* BaAgCu2Cl6 (P-1): r²SCAN+rVV10 saturation magnetization 0.048 T, spin polarization P at the Fermi energy -100 %
* EuGeF<sub>6</sub> (Fm-3m): r²SCAN saturation magnetization 0.54 T
* Ra<sub>2</sub>LuIrO<sub>6</sub> (radium lutetium iridium oxide) (Fm-3m): r²SCAN saturation magnetization 0.16 T, spin polarization P at the Fermi energy -100 %
* calcium ferrite (Cmcm): r²SCAN+U saturation magnetization 0.00 T, energy change from FM to the most stable non-FM ordering -110 meV per magnetic atom